We ran PBEsol+DMFT on SnV2S2Se4 [C2/m] and found that its electronic heat capacity coefficient γ is 17.451 mJ/(mol K²).

We ran r2SCAN meta-GGA on pyrite-type copper disulfide (CuS2) and found that its energy above hull is 10 meV/atom, its cohesive energy is 3.45 eV/atom, its states at Fermi level is 0.48 per eV per atom, its unenhanced Sommerfeld coefficient is 3.39 mJ/(mol K²) and its density is 4.38 g/cm³. As measured, CuS2 (Pa-3) has a density of 4.24 g/cm³ (pyrite type).